NiAgCsF5 [Imma]
functional: r²SCAN+U
b-axis hole mass m_h,b: 6.6 m_e
hole effective mass along a: 13 m_e

Pt2Li6O7 [P-1]
functional: r2SCAN
E_above_hull: 52 meV atom⁻¹
cohesive energy: 4.26 eV per atom
ρ_calc: 6.23 g/cm3
ΔE_f with SOC: -1.557 eV per atom

cubic perovskite caesium lead chloride
functional: r²SCAN+rVV10
enthalpy of formation: -1.81 eV per atom

NbZr3O [Pm-3m]
functional: r2SCAN
shear elastic modulus: 65 GPa
E-modulus: 170 GPa

Fe5Mn3O12 [P1]
functional: r²SCAN+U
E_above_hull: 35 meV atom⁻¹
ρ_calc: 5.03 g/cm3

AlIn3Sb2As2 [R3m], (0001) in-plane biaxial strain of +2.4%, no out-of-plane cell relaxation
functional: BEEF-vdW
mean density of states in a window of roughly ±0.2 eV centred on E_F: 0.052 states/eV per atom
E(ε) − E(0): 10.70 meV atom⁻¹
mean biaxial stress (tension positive): 2.114 GPa

NiScLaP2 [P63mc]
functional: r2SCAN
lanthanum electric field gradient (V_zz): -2.70 ×10²¹ V/m²
electric field gradient asymmetry η at the lanthanum nucleus: 0.00
unsigned quadrupole coupling constant (QCC) of La: 13.4 MHz
highest zero-field quadrupole resonance frequency of the La nuclei: 2.88 MHz
scandium electric field gradient (V_zz): 0.70 ×10²¹ V/m²
electric field gradient asymmetry η at the scandium nucleus: 0.00

Hg0.625Mg0.375S0.375Te0.625/MgSe0.25Te0.75 on MgSe0.375Te0.625(001)
functional: HSE06 with spin–orbit coupling
conduction band offset of MgSe0.25Te0.75 with respect to Hg0.625Mg0.375S0.375Te0.625: 1.514 eV
valence band offset of Hg0.625Mg0.375S0.375Te0.625 with respect to MgSe0.25Te0.75: 0.521 eV
computed energy gap of Hg0.625Mg0.375S0.375Te0.625: 0.798 eV
computed energy gap of MgSe0.25Te0.75: 2.833 eV

FeI2Br [Imm2]
functional: r²SCAN+U+rVV10 shifted to the HSE06 gap
computed onset–gap separation (E_onset − E_gap): 0.50 eV
direct-transition absorption onset at α = 10 × 10⁴ cm⁻¹: 2.25 eV
α_direct at λ = 589 nm: 7.3 per μm
ideal solar conversion efficiency of a 0.5 micron thick PV cell without phonon-assisted absorption: 16.1 %

Zn10YSr [Pmmm]
functional: r2SCAN
stiffness coefficient c44: 36.5 GPa
stiffness coefficient c55: 56.5 GPa
stiffness coefficient c66: 57.8 GPa

Sn4In3Te8 [C2/m]
functional: r²SCAN+rVV10
worst-axis resistivity scaling figure of merit ρ_0 × λ: 43.2 ×10⁻¹⁶ Ω m²

C28H24N2O4S2 [P-1]
functional: r²SCAN+rVV10
unsigned quadrupole coupling constant (QCC) of S: 7.84 MHz
highest zero-field quadrupole resonance frequency of the S nuclei: 3.95 MHz

RhCa3Ba [P63/mmc]
functional: r2SCAN
shear elastic modulus: 11.3 GPa
E-modulus: 27.1 GPa
lateral contraction ratio ν: 0.20
ρ_calc: 3.13 g/cm3
bulk modulus (K): 14.8 GPa
A_U: 0.17

MgSc4O [C2/c]
functional: r2SCAN
stiffness coefficient c46: 0.4 GPa

InSb3STe5 [Cm], two-dimensional (2D) nanosheet, layer count 3
functional: rVV10
cleaving energy: 0.44 J/m^2

Ga5PtPdSr [Imm2]
functional: r2SCAN
plasma frequency ω_p: 5.01 eV
rms Fermi velocity ⟨v_F²⟩^(1/2): 8.51 ×10⁵ m/s
product of electrical resistivity ρ and carrier mean free path λ: 17.7 ×10⁻¹⁶ Ω m²
lowest Drude plasma frequency: 4.26 eV
largest principal value of ω_p: 5.61 eV
electrical resistivity times electron mean free path (ρ·λ) for transport along the best axis: 14.5 ×10⁻¹⁶ Ω m²

D0c AlPt3
functional: r2SCAN
stiffness coefficient c11: 369 GPa
stiffness coefficient c12: 148 GPa
stiffness coefficient c13: 201 GPa
stiffness coefficient c33: 325 GPa
stiffness coefficient c44: 96.9 GPa
stiffness coefficient c66: 39.1 GPa

CeSe2S [P21/m], at 600 K
functional: r²SCAN+rVV10
100 × F_cubic/F_harmonic at classical thermal displacements: 29
100 × τ_4ph⁻¹/τ_total⁻¹ for heat-carrying modes: 28
100 × κ_C/(κ_P + κ_C): 13

SnPO3Cl3 [P-1]
functional: r2SCAN
compression modulus: 17 GPa

ZnMgS (Zn content 62.5%)/AlP heterojunction on a (110) AlP substrate
functional: HSE06 with spin–orbit coupling
remark: this method failed a lab check: barrier for electrons
conduction band offset of AlP with respect to Zn0.625Mg0.375S: -0.366 eV

Ti2CaBa3O8 [P-3m1]
functional: r2SCAN
electron band mass: 1.60 m_e

Bi2ZnO6 [P-31m]
functional: r2SCAN
⟨V_Bader⟩(Bi): 12.7 Å³
⟨V_Bader⟩(Zn): 9.6 Å³
⟨V_Bader⟩(O): 13.3 Å³

amorphous Zr0.44Hf0.37Ta0.19O2.1
functional: r²SCAN+rVV10
remark: a learned potential made the glass
density d: 7.57 g/cm3

ordered Ta0.8Nb0.2 [I4/m]
functional: PBEsol with spin–orbit coupling
unscreened plasma frequency: 7.6 eV
Fermi-surface rms of the electron group velocity: 0.54 ×10⁶ m/s
ħω_ln: 13 meV
ħω̄_2: 15 meV
product λ⟨ω²⟩ of electron-phonon coupling strength and mean-square phonon energy: 220 meV²
λ-weighted median phonon energy: 14 meV